Na3CeU3Se8 [R-3m]
functional: r2SCAN+rVV10
volume of the conventional unit cell (hexagonal axes): 1260 Å³
number of formula units Z: 3

NbRh3Ga2 [P4/mmm]
functional: MS-PBEl
conventional cell volume (6 atoms): 85.34 Å³